{"compound": "Al5CuLa", "space_group": "P4/mmm", "method": "r²SCAN", "La 5d PDOS at EF (states/eV/La atom)": 0.38, "La 4f PDOS at EF (states/eV/La atom)": 0.11, "Cu 3d PDOS at EF (states/eV/Cu atom)": 0.12, "Al 3p PDOS at EF (states/eV/Al atom)": 0.23}
{"compound": "CdO6PbY2", "space_group": "R3", "method": "r²SCAN", "E above hull [meV atom⁻¹]": 38, "cohesion energy [eV atom⁻¹]": 5.38, "ρ_calc [g/cm3]": 6.86, "spin-orbit-corrected formation energy per atom [eV atom⁻¹]": -2.438}